## TaNb₂Co₈Al (R3m, rhombohedral)
SCAN results
remark: another spin order may be lower
M_tot per f.u.: 9.85 μ_B